{"compound": "melt-quenched amorphous In0.71Sn0.29O1.645", "method": "r²SCAN+rVV10", "remark": "a learned potential made the glass", "harmonic lattice specific heat CV at 100 K [J g⁻¹ K⁻¹]": 0.160, "harmonic lattice specific heat CV at 150 K [J g⁻¹ K⁻¹]": 0.235, "harmonic lattice specific heat CV at 200 K [J g⁻¹ K⁻¹]": 0.292, "harmonic lattice specific heat CV at 250 K [J g⁻¹ K⁻¹]": 0.333, "harmonic lattice specific heat CV at room temperature [J g⁻¹ K⁻¹]": 0.363, "harmonic lattice specific heat CV at 400 K [J g⁻¹ K⁻¹]": 0.400}
{"compound": "a-Co55B22Hf18Sc5", "method": "r2SCAN", "remark": "a learned potential made the glass", "harmonic lattice specific heat CV at 100 K [J g⁻¹ K⁻¹]": 0.173, "harmonic lattice specific heat CV at 150 K [J g⁻¹ K⁻¹]": 0.234, "harmonic lattice specific heat CV at 200 K [J g⁻¹ K⁻¹]": 0.271, "harmonic lattice specific heat CV at 250 K [J g⁻¹ K⁻¹]": 0.295, "harmonic lattice specific heat CV at room temperature [J g⁻¹ K⁻¹]": 0.310, "harmonic lattice specific heat CV at 400 K [J g⁻¹ K⁻¹]": 0.329}
{"compound": "a-Fe67B20W8Zr5", "method": "r2SCAN", "remark": "a learned potential made the glass", "harmonic lattice specific heat CV at 100 K [J g⁻¹ K⁻¹]": 0.192, "harmonic lattice specific heat CV at 150 K [J g⁻¹ K⁻¹]": 0.270, "harmonic lattice specific heat CV at 200 K [J g⁻¹ K⁻¹]": 0.317, "harmonic lattice specific heat CV at 250 K [J g⁻¹ K⁻¹]": 0.346, "harmonic lattice specific heat CV at room temperature [J g⁻¹ K⁻¹]": 0.365, "harmonic lattice specific heat CV at 400 K [J g⁻¹ K⁻¹]": 0.388}
{"compound": "a-Fe82B13Nb5", "method": "r2SCAN", "remark": "a learned potential made the glass; some cells are partly ordered", "harmonic lattice specific heat CV at 500 K [J g⁻¹ K⁻¹]": 0.459, "harmonic lattice specific heat CV at 600 K [J g⁻¹ K⁻¹]": 0.465}